YAt2Br (No. 12) by r²SCAN+rVV10 -> average atomic basin volume of yttrium from Bader analysis 15.9 Å³, average atomic basin volume of astatine from Bader analysis 54.8 Å³, average atomic basin volume of bromine from Bader analysis 41.4 Å³
CsHg2Br5 (No. 11) by r²SCAN+rVV10 -> average atomic basin volume of cesium from Bader analysis 39.0 Å³, average atomic basin volume of mercury from Bader analysis 24.3 Å³, average atomic basin volume of bromine from Bader analysis 36.4 Å³